First-principles data

KCaP3O9 (P-6c2), electrons | HSE06+SOC | thermopower S with 1e+18 carriers/cm³ at 900 K: -557 μV/K | thermopower S with 1e+19 carriers/cm³ at 900 K: -360 μV/K | thermopower S with 1e+20 carriers/cm³ at 900 K: -176 μV/K
orthorhombic barium gallate (Cmc2_1), free carriers (electrons) | r2SCAN+SOC | thermopower S with 1e+18 carriers/cm³ at 900 K: -512 μV/K | thermopower S with 1e+19 carriers/cm³ at 900 K: -316 μV/K | thermopower S with 1e+20 carriers/cm³ at 900 K: -139 μV/K
monoclinic Dy2O3 (C2/m), electrons | r2SCAN+SOC | thermopower S with 1e+18 carriers/cm³ at 900 K: -671 μV/K | thermopower S with 1e+19 carriers/cm³ at 900 K: -473 μV/K | thermopower S with 1e+20 carriers/cm³ at 900 K: -280 μV/K | thermopower S with 1e+21 carriers/cm³ at 900 K: -120 μV/K
AgCoS2 (R-3m), electrons | HSE06+SOC | thermopower S with 1e+18 carriers/cm³ at 900 K: -719 μV/K | thermopower S with 1e+19 carriers/cm³ at 900 K: -528 μV/K | thermopower S with 1e+20 carriers/cm³ at 900 K: -333 μV/K | thermopower S with 1e+21 carriers/cm³ at 900 K: -164 μV/K
LiTi2(PO4)3 (R-3c), electrons | r2SCAN+SOC (remark: The electrons are so heavy that they may hop rather than move in bands, which the calculation assumes) | thermopower S with 1e+18 carriers/cm³ at 900 K: -862 μV/K | thermopower S with 1e+19 carriers/cm³ at 900 K: -664 μV/K | thermopower S with 1e+20 carriers/cm³ at 900 K: -466 μV/K | thermopower S with 1e+21 carriers/cm³ at 900 K: -269 μV/K
triclinic AsS2 (P-1), free carriers (electrons) | r2SCAN+SOC | thermopower S with 1e+18 carriers/cm³ at 900 K: -750 μV/K | thermopower S with 1e+19 carriers/cm³ at 900 K: -552 μV/K | thermopower S with 1e+20 carriers/cm³ at 900 K: -355 μV/K | thermopower S with 1e+21 carriers/cm³ at 900 K: -168 μV/K
pseudowollastonite-type BaGeO3 (C2/c), electrons | HSE06+SOC | thermopower S with 1e+18 carriers/cm³ at 900 K: -535 μV/K | thermopower S with 1e+19 carriers/cm³ at 900 K: -338 μV/K | thermopower S with 1e+20 carriers/cm³ at 900 K: -156 μV/K
ZnInGaTe2Se2 (P1), electrons | r2SCAN+SOC | thermopower S with 1e+18 carriers/cm³ at 900 K: -479 μV/K | thermopower S with 1e+19 carriers/cm³ at 900 K: -294 μV/K | thermopower S with 1e+20 carriers/cm³ at 900 K: -164 μV/K
LaBiOS2 (P4/nmm), holes | HSE06+SOC | thermopower S with 1e+18 carriers/cm³ at 900 K: 16 μV/K | thermopower S with 1e+19 carriers/cm³ at 900 K: 361 μV/K | thermopower S with 1e+20 carriers/cm³ at 900 K: 215 μV/K | thermopower S with 1e+21 carriers/cm³ at 900 K: 78 μV/K
orthorhombic CZTS (Pmn2_1), p-type transport | HSE06+SOC | thermopower S with 1e+18 carriers/cm³ at 900 K: 704 μV/K | thermopower S with 1e+19 carriers/cm³ at 900 K: 510 μV/K | thermopower S with 1e+20 carriers/cm³ at 900 K: 318 μV/K | thermopower S with 1e+21 carriers/cm³ at 900 K: 150 μV/K
orthorhombic Ag2HgSiO4 (Fmm2), free carriers (electrons) | HSE06+SOC | thermopower S with 1e+18 carriers/cm³ at 900 K: -501 μV/K | thermopower S with 1e+19 carriers/cm³ at 900 K: -312 μV/K | thermopower S with 1e+20 carriers/cm³ at 900 K: -136 μV/K
Gd2S3-type yttrium oxide, free carriers (electrons) | r2SCAN+SOC | thermopower S with 1e+18 carriers/cm³ at 900 K: -588 μV/K | thermopower S with 1e+19 carriers/cm³ at 900 K: -391 μV/K | thermopower S with 1e+20 carriers/cm³ at 900 K: -201 μV/K | thermopower S with 1e+21 carriers/cm³ at 900 K: -60 μV/K
cubic Ag3TaS4 (P-43m), free carriers (electrons) | r2SCAN+SOC | thermopower S with 1e+18 carriers/cm³ at 900 K: -722 μV/K | thermopower S with 1e+19 carriers/cm³ at 900 K: -524 μV/K | thermopower S with 1e+20 carriers/cm³ at 900 K: -329 μV/K | thermopower S with 1e+21 carriers/cm³ at 900 K: -142 μV/K
CuInZrSeS2 (Cmcm), electrons | r2SCAN+SOC (remark: The undoped crystal's own electrons and holes change the coefficient by 10 μV/K or more up to 10¹⁸ per cm³ at 600 K and up to 10¹⁹ at 900 K, and the second set's often at heavier doping and lower temperature too. Those values hang on the gap, and on giving electrons and holes the same relaxation time. r2SCAN usually makes a gap too narrow) | thermopower S with 1e+18 carriers/cm³ at 900 K: -85 μV/K | thermopower S with 1e+19 carriers/cm³ at 900 K: -341 μV/K | thermopower S with 1e+20 carriers/cm³ at 900 K: -333 μV/K | thermopower S with 1e+21 carriers/cm³ at 900 K: -145 μV/K
Hg2ZnSe3 (Cc), electrons | r2SCAN+SOC (remark: The undoped crystal's own electrons and holes change the coefficient by 10 μV/K or more up to 10¹⁸ per cm³ at 600 K and up to 10¹⁹ at 900 K, and the second set's often at heavier doping and lower temperature too. Those values hang on the gap, and on giving electrons and holes the same relaxation time. r2SCAN usually makes a gap too narrow. HSE06 gives these bands a gap of 0.47 eV) | thermopower S with 1e+18 carriers/cm³ at 900 K: -76 μV/K | thermopower S with 1e+19 carriers/cm³ at 900 K: -94 μV/K
β-beryllium oxide, p-type transport | HSE06+SOC | thermopower S with 1e+18 carriers/cm³ at 900 K: 794 μV/K | thermopower S with 1e+19 carriers/cm³ at 900 K: 596 μV/K | thermopower S with 1e+20 carriers/cm³ at 900 K: 398 μV/K | thermopower S with 1e+21 carriers/cm³ at 900 K: 208 μV/K
orthorhombic CuInZrSe2S (Cmcm), free carriers (electrons) | HSE06+SOC | thermopower S with 1e+18 carriers/cm³ at 900 K: -274 μV/K | thermopower S with 1e+19 carriers/cm³ at 900 K: -486 μV/K | thermopower S with 1e+20 carriers/cm³ at 900 K: -300 μV/K | thermopower S with 1e+21 carriers/cm³ at 900 K: -107 μV/K
orthorhombic potassium triselenide (Cmc2_1), p-type transport | HSE06+SOC | thermopower S with 1e+18 carriers/cm³ at 900 K: 752 μV/K | thermopower S with 1e+19 carriers/cm³ at 900 K: 564 μV/K | thermopower S with 1e+20 carriers/cm³ at 900 K: 366 μV/K | thermopower S with 1e+21 carriers/cm³ at 900 K: 172 μV/K
MgBe2Se3 (Cc), holes | r2SCAN+SOC | thermopower S with 1e+18 carriers/cm³ at 900 K: 698 μV/K | thermopower S with 1e+19 carriers/cm³ at 900 K: 500 μV/K | thermopower S with 1e+20 carriers/cm³ at 900 K: 306 μV/K | thermopower S with 1e+21 carriers/cm³ at 900 K: 136 μV/K
tetragonal Ba4SrO5 (I4/m), p-type transport | r2SCAN+SOC | thermopower S with 1e+18 carriers/cm³ at 900 K: 807 μV/K | thermopower S with 1e+19 carriers/cm³ at 900 K: 609 μV/K | thermopower S with 1e+20 carriers/cm³ at 900 K: 412 μV/K | thermopower S with 1e+21 carriers/cm³ at 900 K: 225 μV/K
triclinic Sb16Se21S3 (P-1), free carriers (electrons) | r2SCAN+SOC (remark: The undoped crystal's own electrons and holes change the coefficient by 10 μV/K or more up to 10¹⁸ per cm³ at 900 K, and the second set's often at heavier doping and lower temperature too. Those values hang on the gap, and on giving electrons and holes the same relaxation time. r2SCAN usually makes a gap too narrow) | thermopower S with 1e+18 carriers/cm³ at 900 K: -599 μV/K | thermopower S with 1e+19 carriers/cm³ at 900 K: -432 μV/K | thermopower S with 1e+20 carriers/cm³ at 900 K: -236 μV/K | thermopower S with 1e+21 carriers/cm³ at 900 K: -57 μV/K
chalcopyrite CdSiSb2, free carriers (electrons) | HSE06+SOC | thermopower S with 1e+18 carriers/cm³ at 900 K: -552 μV/K | thermopower S with 1e+19 carriers/cm³ at 900 K: -376 μV/K | thermopower S with 1e+20 carriers/cm³ at 900 K: -224 μV/K | thermopower S with 1e+21 carriers/cm³ at 900 K: -98 μV/K
tetragonal AgCuIn2S4 (I-4), p-type transport | r2SCAN+SOC (remark: The undoped crystal's own electrons and holes change the coefficient by 10 μV/K or more up to 10¹⁹ per cm³ at 600 K and up to 10¹⁹ at 900 K, and the second set's often at heavier doping and lower temperature too. Those values, of which some even have their sign reversed, hang on the gap, and on giving electrons and holes the same relaxation time. r2SCAN usually makes a gap too narrow. HSE06 gives these bands a gap of 1.26 eV) | thermopower S with 1e+18 carriers/cm³ at 900 K: -176 μV/K | thermopower S with 1e+19 carriers/cm³ at 900 K: 126 μV/K | thermopower S with 1e+20 carriers/cm³ at 900 K: 361 μV/K | thermopower S with 1e+21 carriers/cm³ at 900 K: 185 μV/K
Zn2HfO4 (C2/m), holes | HSE06+SOC | thermopower S with 1e+18 carriers/cm³ at 900 K: 826 μV/K | thermopower S with 1e+19 carriers/cm³ at 900 K: 628 μV/K | thermopower S with 1e+20 carriers/cm³ at 900 K: 431 μV/K | thermopower S with 1e+21 carriers/cm³ at 900 K: 246 μV/K
La3Ga2AlO9 (P-3m1), holes | HSE06+SOC | thermopower S with 1e+18 carriers/cm³ at 900 K: 884 μV/K | thermopower S with 1e+19 carriers/cm³ at 900 K: 686 μV/K | thermopower S with 1e+20 carriers/cm³ at 900 K: 487 μV/K | thermopower S with 1e+21 carriers/cm³ at 900 K: 292 μV/K
CaLa4Cu6S10 (P-1), electrons | r2SCAN+SOC | thermopower S with 1e+18 carriers/cm³ at 900 K: -769 μV/K | thermopower S with 1e+19 carriers/cm³ at 900 K: -571 μV/K | thermopower S with 1e+20 carriers/cm³ at 900 K: -373 μV/K | thermopower S with 1e+21 carriers/cm³ at 900 K: -181 μV/K
KSCN (Pbcm), electrons | HSE06+SOC | thermopower S with 1e+18 carriers/cm³ at 900 K: -711 μV/K | thermopower S with 1e+19 carriers/cm³ at 900 K: -513 μV/K | thermopower S with 1e+20 carriers/cm³ at 900 K: -317 μV/K | thermopower S with 1e+21 carriers/cm³ at 900 K: -137 μV/K
orthorhombic KAuSe (Cmcm), free carriers (electrons) | r2SCAN+SOC | thermopower S with 1e+18 carriers/cm³ at 900 K: -634 μV/K | thermopower S with 1e+19 carriers/cm³ at 900 K: -437 μV/K | thermopower S with 1e+20 carriers/cm³ at 900 K: -250 μV/K | thermopower S with 1e+21 carriers/cm³ at 900 K: -132 μV/K
Bi(HSeO3)(SeO3) (Cmc21), holes | HSE06+SOC | thermopower S with 1e+18 carriers/cm³ at 900 K: 796 μV/K | thermopower S with 1e+19 carriers/cm³ at 900 K: 598 μV/K | thermopower S with 1e+20 carriers/cm³ at 900 K: 400 μV/K | thermopower S with 1e+21 carriers/cm³ at 900 K: 208 μV/K
CdZnTe2 (I-42d), electrons | HSE06+SOC | thermopower S with 1e+18 carriers/cm³ at 900 K: -360 μV/K | thermopower S with 1e+19 carriers/cm³ at 900 K: -178 μV/K | thermopower S with 1e+20 carriers/cm³ at 900 K: -73 μV/K
antiperovskite Sc3TlC, free carriers (electrons) | r2SCAN+SOC (remark: The undoped crystal's own electrons and holes change the coefficient by 10 μV/K or more up to 10²⁰ per cm³ at 300 K, up to 10²⁰ at 600 K and up to 10²¹ at 900 K, and the second set's often at heavier doping and lower temperature too. Those values, of which some even have their sign reversed, hang on the overlap, and on giving electrons and holes the same relaxation time. r2SCAN can close a real gap. HSE06 gives these bands no gap) | thermopower S with 1e+18 carriers/cm³ at 900 K: 7 μV/K | thermopower S with 1e+19 carriers/cm³ at 900 K: 4 μV/K | thermopower S with 1e+20 carriers/cm³ at 900 K: -20 μV/K | thermopower S with 1e+21 carriers/cm³ at 900 K: -123 μV/K
orthorhombic NaCuTiS3 (Pnma), p-type transport | HSE06+SOC | thermopower S with 1e+18 carriers/cm³ at 900 K: 384 μV/K | thermopower S with 1e+19 carriers/cm³ at 900 K: 464 μV/K | thermopower S with 1e+20 carriers/cm³ at 900 K: 274 μV/K | thermopower S with 1e+21 carriers/cm³ at 900 K: 99 μV/K